Simulation summary

Formula & Space group & Functional & Result \\
\hline
La3Ag3Zn & C2/m & r²SCAN & volume of the conventional unit cell (Z = 4) 746.5 Å³; volume per atom 26.66 Å³ \\
LuRh$_{3}$C & Pm$\bar{3}$m & PBEsol & volume of the conventional unit cell (Z = 1) 68.62 Å³ \\
Rb2Sn2PBi & P3m1 & PBEsol+D3(BJ) & volume of the conventional unit cell (Z = 1) 198.9 Å³ \\
HfCd2 & P63/mmc & PBEsol & volume of the conventional unit cell 241.7 Å³; number of atoms in the cell 12 \\
Rb$_{2}$Au$_{2}$Sn & Fdd2 & r²SCAN & volume of the conventional unit cell (Z = 8) 1368 Å³ \\
cobaltite (CoAsS) & - & r²SCAN & volume of the conventional unit cell 172.0 Å³; number of atoms in the cell 12 \\
Ta$_{2}$Co & I4/mcm & PBEsol & volume of the conventional unit cell 180.7 Å³; number of atoms in the cell 12 \\
PtRhCu$_{6}$ & P4/mmm & r2SCAN+rVV10 & volume of the conventional unit cell (8 atoms) 97.35 Å³ \\
TeS & P1 & PET-OMat-S+D3(BJ) (machine-learned potential) & volume of the conventional unit cell (Z = 3) 158.6 Å³; volume per atom 26.43 Å³ \\
ordered K$_{0.5}$Li$_{0.5}$TaO$_{3}$ & Pmm2 & PET-MAD-S 1.6 (machine-learned potential) & volume of the conventional unit cell 126.1 Å³; number of atoms in the cell 10; volume per atom 12.61 Å³ \\
BaPbN$_{2}$C$_{2}$S$_{2}$Cl$_{2}$ & Pm & PBEsol & volume of the conventional unit cell 213.6 Å³; number of atoms in the cell 10 \\
CoAuS$_{2}$ & P2/c & r²SCAN & volume of the conventional unit cell (8 atoms) 132.8 Å³ \\
MnCo$_{4}$ & I4/mmm & r²SCAN & volume of the conventional unit cell 114.7 Å³; number of formula units Z 2 \\
W$_{2}$AuAl$_{5}$ & P4/mmm & PBE & volume of the conventional unit cell 125.4 Å³; number of formula units Z 1; volume per atom 15.67 Å³ \\
PtPdTe$_{4}$ & P2/m & PBE+D3(BJ) & volume of the conventional unit cell (6 atoms) 144.4 Å³; volume per atom 24.07 Å³ \\
CsTi$_{3}$InBi$_{4}$ & P6/mmm & r2SCAN+rVV10 & volume of the conventional unit cell 274.6 Å³; number of formula units Z 1 \\